Computed values

## ScCa4Se5 (space group I4/mmm, tetragonal)
r2SCAN+rVV10 results
shear modulus: 40.5 GPa
Young's modulus: 98.8 GPa
Poisson ratio: 0.22
density: 4.08 g/cm³
hydrostatic bulk modulus: 59.0 GPa
universal anisotropy index: 0.56

## ZnIrRh2 (space group Cm, monoclinic)
DFT-r2SCAN results
resistivity times mean free path along worst axis: 15.6 ×10⁻¹⁶ Ω m²

## ordered Rb1.5K0.5LiYOF5 (space group C2/c, monoclinic), element: O
the Bethe-Salpeter equation for an X-ray absorption spectrum (on r2SCAN's bands) results
cross-section at the first peak of the O K edge by the Bethe-Salpeter equation: 5.80 Mb

## TiCa2Se4 (space group Fd-3m, cubic)
DFT-r2SCAN results
magnetic moment: 0.00 μB/atom

## amorphous Si69Al20Zr11 oxide
r2SCAN+rVV10 results
remark: a learned potential made the glass
electronic dielectric constant: 2.41
static dielectric constant: 5.44

## ordered In0.5Ga0.5F2 (space group C2/c, monoclinic)
r2SCAN+rVV10 shifted to the HSE06 gap results
refractive index at 589 nm (along b): 1.66
refractive index at 589 nm (at 24° from c): 1.67
refractive index at 589 nm (at 47° from a): 1.71

## GeN2I2 (space group C2/m, monoclinic)
r2SCAN+rVV10 shifted to the HSE06 gap results
refractive index at long wavelengths: 2.36
electronic permittivity: 5.58
refractive index at 589 nm: 2.58
birefringence at long wavelengths: 0.193
birefringence at 589 nm: 0.282
Abbe number: 7.7

## ZrSc2Li2S6 (space group C2/m, monoclinic)
DFT-r2SCAN results
energy above hull: 9 meV/atom
cohesive energy: 5.10 eV/atom
density: 2.96 g/cm³

## ZnLi2Ge (space group F-43m, cubic)
r2SCAN+rVV10 results
density: 4.50 g/cm³
energy above competing phases: 17 meV/atom
cohesive energy: 2.60 eV/atom
expt.: ZnLi2Ge (low-temperature β, Li2ZnSi type, P-3m1): density 3.77 g/cm³ (X-ray density, X-ray diffraction)

## Ta6CrAl (space group Pm-3)
DFT-r2SCAN results
elastic constant (C11): 338 GPa
elastic constant (C12): 110 GPa
elastic constant (C44): 79.7 GPa

## ZrAl3-type Pd3In (space group I4/mmm), -1.5% biaxial strain in the (110) plane
TM results
density of states within about 0.2 eV of the Fermi level: 0.442 states/eV per atom

## Sb4O5Cl2 (space group P2_1/c, monoclinic), free carriers (electrons)
HSE06 + SOC results
highest power factor over relaxation time (300 K): 5.4 ×10¹⁰ W/(m K² s)
highest power factor over relaxation time (900 K): 26 ×10¹⁰ W/(m K² s)